CoSiTi (space group P-62m, no. 189) / DFT (r2SCAN) / resistivity × MFP, worst axis: 37.1 ×10⁻¹⁶ Ω m²